AsCaMg2P in P3m1, No. 156 | hybrid DFT (HSE06) | lowest optical phonon frequency at Γ (imaginary shown as negative) 136.5 cm⁻¹
sodium lithium vanadium hydride (Na2LiVH6) in Fm-3m, No. 225 | v2-sregTM | density of states N(E) averaged over approximately EF ± 0.2 eV 0.671 states/eV per atom | near-EF spin polarization 100 % | maximum spin magnetic moment on a single atom 1.698 μ_B
AgAl7W12O48 in P1 | DFT (r2SCAN) | shear modulus μ 36 GPa | elastic modulus (E) 79 GPa
lutetium chromium carbide (Lu2Cr2C3) in C2/m, No. 12, -0.8% biaxial strain in the (100) plane | DFT (r2SCAN) | a-axis length 10.50 Å | b-axis length 3.244 Å | unit cell dimension c 5.393 Å | density 9.219 g cm⁻³ | mean NN distance 2.044 Å | minimum first-shell distance around Lu 2.360 Å